Simulation summary

Calculations on Ni2NCl (P-4m2) with DFT (PBEsol) yield a ΔHf of 0.1 eV atom⁻¹.

With MACE-MPA-0 (machine-learned potential), we obtain for ScInAlGaO6 (R3) (2/2 superlattice) a ΔHf of -2.6 eV atom⁻¹.